According to r2SCAN+rVV10 with HSE06 band edges, BaMg2Bi2(0001) on an In4Sn3O12(001) substrate has an Ev(BaMg2Bi2) - Ev(In4Sn3O12) of 2.93 eV and an Ec(BaMg2Bi2) - Ec(In4Sn3O12) of 0.724 eV.
At the r2SCAN + SOC level, Pb4AlSb3O13 (space group R3m) shows a SOC-induced valence-band spin splitting of 2 meV and a conduction band spin-splitting energy of 0.00 meV.
According to r²SCAN, CeMg2Rh3 (space group P-3m1) has an unscreened plasma frequency of 3.87 eV, a √⟨v_F²⟩ of 5.49 ×10⁵ m/s, a ρ0λ product of 18.4 ×10⁻¹⁶ Ω m², an ωp,min of 3.82 eV, a maximum Drude plasma frequency of 3.95 eV and a product of resistivity and electron mean free path along the most favourable axis of 17.5 ×10⁻¹⁶ Ω m².
At the r²SCAN level, La2OSeF2 (space group No. 166) shows a bulk-to-shear modulus ratio of 2.06, a longitudinal speed of sound of 5.12 km s⁻¹, a speed of sound (transverse waves) of 2.78 km s⁻¹, an average speed of sound of 3.10 km s⁻¹, a ΘD of 349 K and a κph,min of 0.85 W/m-K.